a-O-Hf (33.3 at.% Hf, balance O), interstitial fluorine (F$_{i}$), average over sites, Fermi level at the valence band maximum, referenced to the F$_2$ molecule by DFT-r2SCAN (remark: the same calculation in HSE06 failed its lab check; a learned potential made the glass) -> formation energy (charge 0) -1.25 eV, formation energy (charge -1) -0.97 eV